DFT results

According to WC, CuAu-ordered In0.5Ga0.5P in #115 (remark: doubtful: it includes the strain energy of another functional's geometry) has a ΔE_mix vs. F-43m InP and F-43m GaP of 24.33 meV atom⁻¹.